{"formula": "La8Ag2Al", "sg": "C2/m", "xc": "DFT (r2SCAN)", "formation energy from the elements [eV per atom]": -0.17}
{"formula": "rock-salt manganese monoxide(210)", "sg": "Fm-3m, No. 225", "case": "outermost layer MnO, subsurface MnO, from the bulk band edges", "xc": "hybrid DFT (HSE06)", "surface electron affinity (EA) [eV]": 1.90}
{"formula": "LiGaSe2", "sg": "Pna21", "case": "on the r2SCAN structure", "xc": "G₀W₀@r2SCAN", "calculated band-gap energy [eV]": 3.78, "experiment": "band gap 3.34 eV (single crystal, 298 K)"}
{"formula": "NaLiSnF6", "sg": "P312, No. 149", "xc": "PET-MAD-S 1.6 (machine-learned potential)", "remark": "without LO-TO splitting", "highest-frequency Γ mode without LO–TO splitting [cm-1]": 567}
{"formula": "Co2Ni5Pd2", "sg": "C2/m, No. 12", "xc": "DFT (r2SCAN)", "Co 3d projected DOS at the Fermi level (states/eV per Co atom)": 0.89, "Ni 3d projected DOS at the Fermi level (states/eV per Ni atom)": 0.84, "Pd 4d projected DOS at the Fermi level (states/eV per Pd atom)": 0.38}
{"formula": "BiSbS3(103)", "sg": "Pnma, No. 62", "case": "outermost layer S (out of BiSbS), subsurface Sb, BiS, S and S and, on the other side, outermost layer S, subsurface S, S, BiSb (out of BiSbS) and BiSbS", "xc": "r2SCAN+rVV10", "γ_avg [J/m^2]": 0.27, "unoccupied surface-state position below the conduction band edge [eV]": 0.30, "mean tensile surface stress averaged over in-plane directions [N/m]": 0.2}
{"formula": "Ba2AgAuAs2", "sg": "P-6m2, No. 187", "xc": "hybrid DFT (HSE06)", "bulk elastic modulus [GPa]": 52}
{"formula": "YZrAg6", "sg": "Pmm2, No. 25", "xc": "DFT (r2SCAN)", "absorption cross section per particle volume (C_abs/V) for a small sphere immersed in water, 400 to 700 nm [μm²/μm³]": 23, "absorption cross section per particle volume (C_abs/V) for a small sphere immersed in water, 700 to 1350 nm [μm²/μm³]": 6.0}